Simulation summary

Formula & Symmetry & Case & Theory & Remark & Substitution energy E_sub [eV] \\
\hline
Ta2MoMn & P4/mmm & Nb replacing Ta (NbTa), 1 out of 16 & PBEsol & - & 0.2 \\
MgZrIn6 & P4/mmm & Cu replacing Mg (CuMg), 1 out of 4 & r²SCAN+D3(BJ)-ATM & - & 0.8 \\
ordered W0.5Mo0.5SSe & P-6m2 & Cr replacing W (CrW) (next to 6 S), 1 out of 6 & HSE06 & doubtful: it includes the strain energy of another functional's geometry & 2.0 \\
HfWRuC & P-6m2 & Mo substituting for W, 1 in 8 & r2SCAN & - & 0.0 \\
NaH3PNO3 & P63 & Sr substituting for Na, 1 in 6 & SevenNet-l3i5 (machine-learned potential) & - & -2.2 \\
LiB6C & Amm2 & Mg substituting for Li, 1 in 8 & HSE06 & doubtful: it includes the strain energy of another functional's geometry & 2.0 \\
Ta2PdSe6 & C2/m & As replacing Se (AsSe) (site 3 of 3), 1 out of 30 & r²SCAN+D3(BJ) & - & 1.4 \\
famatinite-type Cu3SbSe4 & - & Ir replacing Sb (IrSb), 1 out of 4 & PET-OMat-S (machine-learned potential) & - & 1.0 \\
Zr3Fe & P4/mmm & Zn replacing Fe (ZnFe), 1 out of 8 & MACE-MPA-0 (machine-learned potential) & - & -0.2 \\
La2Au4GaSi3 & P-4m2 & Pb substituting for Si (4-fold site), 1 in 12 & r2SCAN & - & 0.5 \\
Nb5WC3 & P3m1 & Ta replacing W (TaW), 1 out of 4 & rVV10 & doubtful: it includes the strain energy of another functional's geometry & -0.9 \\
Cu2ZnGeTe4 & I-42m & Zr replacing Zn (ZrZn), 1 out of 4 & WC & doubtful: it includes the strain energy of another functional's geometry & -0.2 \\
ordered In0.5Ga0.25Al0.25As & Pm & P replacing As (PAs) (next to 1 Ga and 3 In), 1 out of 16 & r²SCAN+D3(BJ)-ATM & doubtful: it includes the strain energy of another functional's geometry & -0.1 \\
magnesium germanium phosphide & I-42d & Mo replacing Ge (MoGe), 1 out of 10 & PET-OMat-S (machine-learned potential) & - & 1.2 \\
zirconium tritelluride & P2_1/m & Br replacing Te (BrTe) (site 3 of 3), 1 out of 24 & HSE06+D3(BJ) & - & -0.8 \\
PbHgSSe & P3m1 & Ag replacing Pb (AgPb), 1 out of 9 & BLYP & doubtful: it includes the strain energy of another functional's geometry & 1.6 \\